According to HSEsol, Ag3In in I4/mmm (remark: doubtful: the k-mesh, or the interpolation on it, may be too coarse) has a density of states within about 0.4 eV of the Fermi level of 0.261 states/eV per atom.
At the GFN1-xTB (tight binding) level, WS3 in Pm-3m (+1% uniaxial strain along [111]) (remark: doubtful: the k-mesh, or the interpolation on it, may be too coarse) shows an energy relative to the unstrained cell of 0.606 meV/atom and a uniaxial stress, positive in tension of 0.746 GPa.
At the r2SCAN with HSE06 band edges level, Zn incorporated on the Ga sublattice in zinc-blende gallium(III) phosphide in F-43m (at the chemical potential limit most favorable to the defect) shows a formation energy with Fermi level at valence band top (charge 0) of 0.91 eV and a formation energy with Fermi level at valence band top (charge -1) of 0.97 eV.
According to r2SCAN, α-PbO2-type germania has a shear modulus (Hill average) of 148.5 GPa, a Young's modulus (Hill average) of 374.8 GPa, a Poisson's ratio (Hill average) of 0.262, a longitudinal speed of sound in a polycrystal of 8.521 km/s and a transverse speed of sound in a polycrystal of 4.837 km/s. When GeO2 (amorphous) is measured, the Young's modulus is 43 GPa and the Poisson's ratio is 0.209 (298 K). When GeO2 (amorphous, vitreous) is measured, the shear modulus is 18.1 GPa (298 K). When GeO2 (rutile, P42/mnm) is measured, the longitudinal speed of sound is 8.56 km/s (293 K, Hill average of single-crystal elastic constants, ultrasonic pulse) and the transverse speed of sound is 4.9 km/s (298 K).
According to r2SCAN, HfCu5Au6 in Immm has a states at the Fermi level per eV per atom of its element (Hf 5d) of 0.74, a states at the Fermi level per eV per atom of its element (Cu 3d) of 0.087 and a states at the Fermi level per eV per atom of its element (Au 5d) of 0.075.
According to the study of a defect (r2SCAN+rVV10, against HSE06's band edges), a H interstitial in cubic antiperovskite Mg3SbN has a defect's formation energy in mid-gap, under the growth that favours it of 1.53 eV.
At the DD-RSH-CAM level, Li on Zn's site in ZnInGaO4 in R3m shows a zero phonon line (electron capture at charge 0) of 2.52 eV, a relaxation energy (electron capture at charge 0) of 1.54 eV, a mean phonon energy (electron capture at charge 0) of 46 meV, a lower bound on the Huang Rhys factor (electron capture at charge 0) of 33.6, a classical barrier to nonradiative capture (electron capture at charge 0) of 0.16 eV and an emission peak if radiative (electron capture at charge 0) of 0.98 eV.
According to PBEsol, FeMo2Mn in F-43m has a formation energy of 0.13 eV per atom.
According to r2SCAN, FeSrOSe in Cmc2_1 has a field gradient Vzz (Sr) of -5.49 ×10²¹ V/m², a field gradient's asymmetry (Sr) of 1, a quadrupole coupling size (Sr) of 40.5 MHz, a highest NQR line (Sr) of 6.17 MHz, a field gradient Vzz (Fe) of 5.39 ×10²¹ V/m² and a field gradient's asymmetry (Fe) of 0.61.
At the r2SCAN+rVV10 level, a silica(100) [P4_12_12]/cubic cadmium sulfide (110) stack shows a shortest distance across of 2.13 Å.
According to r2SCAN, alpha-strontium cyanamide (011) (terminated by N over SrC, from the bulk band edges) has a surface electron affinity of 0.80 eV.
According to HSE06+SOC, p-type conduction in AuAgBa4O6 in Cmcm has a Seebeck coefficient at 900 K (doping 1e+18 per cm³) of 702 μV/K, a Seebeck coefficient at 900 K (doping 1e+19 per cm³) of 503 μV/K, a Seebeck coefficient at 900 K (doping 1e+20 per cm³) of 308 μV/K and a Seebeck coefficient at 900 K (doping 1e+21 per cm³) of 134 μV/K.
According to r2SCAN, Ga11O15N in P1 has an energy above hull of 43 meV/atom, a cohesive energy of 4.85 eV/atom and a density of 6.07 g/cm³.
According to r2SCAN with HSE06 band edges, a vacant B site in CaSiB2O6 in R-3 has a transition level above valence band (-1/-2) of 3.74 eV, a transition level below conduction band (-1/-2) of 4.11 eV, a transition level above valence band (-2/-3) of 4.23 eV and a transition level below conduction band (-2/-3) of 3.62 eV.
According to r2SCAN+rVV10 with HSE06 band edges, Fdd2 PtF4(010) on Fm-3m BaS(100) has a valence offset (film less substrate) of -1.55 eV and a conduction offset (film less substrate) of -1.31 eV.
According to r2SCAN, V2NaK3O7 in C2/m has a hole mass (at 5° from [10−1]) of 3.0 m_e, a hole mass (along b) of 3.7 m_e and a hole mass (at 26° from the normal to the ab plane) of 23 m_e.